When LiMgAu2Sn2 [P-4m2] (wavelength: 633, thickness: 10) is calculated with DFT (PBEsol), the color coordinate a* is 16, the b* (yellowness/blueness) is 30, the CIELAB chroma C*ab is 35, the solar absorptance αs (flat surface) is 29 %, the T_vis (daylight, 10 nm thick film) is 65 % and the width of the hyperbolic energy window is 0.00 eV. When Cd2B9N9 [P2/m] (wavelength: 633, thickness: 10) is calculated with DFT (r2SCAN), the color coordinate a* is -13, the b* (yellowness/blueness) is 60, the CIELAB chroma C*ab is 62, the solar absorptance αs (flat surface) is 43 %, the T_vis (daylight, 10 nm thick film) is 81 % and the width of the hyperbolic energy window is 1.80 eV.